DFT results

Crystal & Symmetry & Method & Result \\
\hline
AlNbO4 & C2/c & GGA-PBEsol & unit-cell volume 225.5 Å³; number of atoms in the cell 24 \\
CoAl & P63/mmc & GGA-PBEsol & volume of the unit cell 47.93 Å³; number of atoms in the cell 4; volume per atom 11.98 Å³ \\
UTi3S8 & C2/m & r²SCAN+rVV10 & volume of the unit cell (Z = 2) 519.1 Å³; volume per atom 21.63 Å³ \\
Hf6InGaN & F-43m & r²SCAN & unit cell volume 676.7 Å³; number of atoms in the cell 36; volume per atom 18.80 Å³ \\
PbIn2O4 & Fd-3m & HSE & conventional cell volume (Z = 8) 853.6 Å³ \\
ordered BaAgCuSe1.5S0.5 & Cm & MACE-MPA-0 (machine-learned potential) & conventional cell volume (20 atoms) 499.6 Å³ \\
TaB2 & P63/mmc & GGA-PBEsol & unit cell volume 115.8 Å³; number of formula units Z 4 \\
RbMnTc2O8 & P-3 & r²SCAN & unit cell volume 205.8 Å³; number of formula units Z 1 \\
Rb2SnBr6 & I4/m & LDA & unit-cell volume (Z = 2) 557.0 Å³ \\
ZrAuAl & F-43m & EAM (force field) & unit cell volume (Z = 4) 272.5 Å³; volume per atom 22.71 Å³ \\
CrNb2O6 & P42/mnm & r²SCANh & cell volume V 198.9 Å³; number of formula units Z 2 \\
Ta3Co2Cu & P4/mmm & LDA & unit cell volume 81.84 Å³; number of formula units Z 1; volume per atom 13.64 Å³ \\
K2ZnO2 & I4/mmm & HSE & volume of the unit cell 206.6 Å³; number of formula units Z 2 \\
Eu3MoC7 & Cmcm & PBE+U & unit cell volume 674.5 Å³; number of atoms in the cell 44 \\
Pb2TeI2 & R-3m & HSE06+D3 & volume of the unit cell (hexagonal axes, 15 atoms) 558.1 Å³; volume per atom 37.21 Å³ \\
Ta4Nb4Pb & Imm2 & r²SCAN+rVV10 & unit cell volume 334.3 Å³; number of atoms in the cell 18 \\